| Crystal | Space group | Theory | Shear elastic modulus [GPa] | Young's modulus [GPa] | Poisson's ratio (μ) | D_calc [g/cm³] | Modulus of hydrostatic compression [GPa] | Elastic anisotropy (universal index) |
|---|---|---|---|---|---|---|---|---|
| V3Cr2Ni | P4/mmm | r2SCAN | 69.7 | 181 | 0.30 | 6.97 | 149 | 0.24 |
| CsCuNpS3 | Cmcm | r²SCAN+rVV10 | 25.6 | 63.0 | 0.23 | 5.67 | 36.6 | 1.0 |
| HfTi2N4 | Cmcm | r2SCAN | 169 | 418 | 0.24 | 7.62 | 263 | 0.31 |
| Ag2PdF4 | I4/mmm | r2SCAN | 7.0 | 19.9 | 0.43 | 6.30 | 48.3 | 2.8 |